With r2SCAN meta-GGA, we obtain for MgHfZnGa (Pmmm) an energy above hull of 57 meV/atom, a cohesive energy of 3.40 eV/atom, a states at Fermi level of 0.30 per eV per atom, an unenhanced Sommerfeld coefficient of 2.84 mJ/(mol K²), a density of 8.10 g/cm³ and a formation energy with spin-orbit coupling of -0.305 eV/atom.
With PET-MAD, harmonic, on a structure that the potential relaxed and DFT didn't, we obtain for InMo3N5 (P3m1) a ratio of the lowest phonon gap's upper edge to its lower (1 if there is no gap) by a learned potential of 1.28, a zero-point energy by a learned potential of 77.4 meV per atom and a vibrational entropy at 298 K by a learned potential of 144.9 J/(mol K).
Calculations on ZrNiRh2 (Pmmm) with PBEsol+DMFT yield an electronic heat capacity coefficient γ of 14.692 mJ/(mol K²).
Calculations on Ta3VO8 (Cm) with r²SCAN+U yield an energy above hull of 95 meV/atom, a states at Fermi level of 0.10 per eV per atom, an unenhanced Sommerfeld coefficient of 2.6 mJ/(mol K²), a density of 7.55 g/cm³ and a formation energy with spin-orbit coupling of -2.923 eV/atom.